First-principles data

Formula	Space group	Method	Mean distance d_avg of the 3 nearest atoms from the Pb site [Å]
monoclinic PbHgS2	P21/m, #11	r²SCAN+rVV10	2.861